Simulation summary

Calculations on LiScAuAl (space group F-43m, cubic) with MS2 yield a unit cell volume (Z = 4) of 261.9 Å³ and a volume per atom of 16.37 Å³.